DFT results

Compound  Symmetry  Theory  Result
SrBr2F8  I-4, No. 82  r2SCAN+rVV10  conventional cell volume (Z = 4) 670.6 Å³; volume per atom 15.24 Å³
Ag2Cr2O7  P-1  r2SCAN meta-GGA  unit cell volume 291.9 Å³; number of formula units Z 2
IrYBa3O6  R-3c, No. 167  r2SCAN meta-GGA  unit cell volume (hexagonal axes, Z = 6) 1067 Å³
BaTiF6 (barium fluorotitanate)  Fm-3m, No. 225  r2SCAN meta-GGA  volume of the unit cell (32 atoms) 713.5 Å³
Bi4GeTe7  P-3m1, No. 164  r2SCAN+rVV10  conventional cell volume 402.1 Å³; number of formula units Z 1
V2CdZnCu2O8  C2/m, No. 12  DFT (PBEsol)  unit cell volume 322.6 Å³; number of formula units Z 2
PaGaO4  I4_1/a, No. 88  HSE06 hybrid DFT  cell volume 283.4 Å³; number of formula units Z 4
Sr2SeF2  I4/mmm, No. 139  r2SCAN meta-GGA  unit-cell volume 206.1 Å³; number of formula units Z 2